Calculated properties

CdZn3Se4 [P-43m] by r2SCAN+rVV10 → energy of formation -0.8 eV/atom
Li3 Nb1 Se1 Te3 [R3m, #160] by WC (remark: doubtful: it includes the strain energy of another functional's geometry) → energy of formation -0.6 eV/atom
Ir1 Sb1 Te4 [P2_1/c, #14] by r2SCAN+rVV10 → energy of formation -0.2 eV/atom
In2 O5 Sn1 [Pnma, #62] by HSE → energy of formation -1.6 eV/atom
B2 Be1 Fe1 Ni2 [Fmm2, #42] by r²SCAN → energy of formation -0.2 eV/atom
As1 H1 Si1 [Pm, #6] by r2SCAN+rVV10 → energy of formation 0.0 eV/atom
Hf6 Nb1 Sn2 [P-62m, #189] by r²SCAN → energy of formation -0.2 eV/atom
Ag2 S4 Sn1 Ti1 [Pmn2_1, #31] by r²SCAN → energy of formation -0.7 eV/atom